trigonal SiSe2 [No. 164]
functional: HSE06+D3(BJ)
conventional cell volume: 60.41 Å³
number of formula units Z: 1